Simulation summary

At the DFT (r2SCAN) level, AlV2S4 (space group I41/amd) shows a volume of 18.1 Å3/atom.